First-principles data

crystal & symmetry & system & theory & remark & calculated part of the gap that surface states fill [eV] & calculated reach of filled surface states into the gap [eV] & calculated reach of empty surface states into the gap [eV] \\
\hline
monoclinic AgMgBeAlTe$_{4}$ & No. 7 & face: (1 0 0) & a search for surface states (r²SCAN+rVV10) & may differ on a face or cut of like energy & 0.24 & 0.00 & 0.24 \\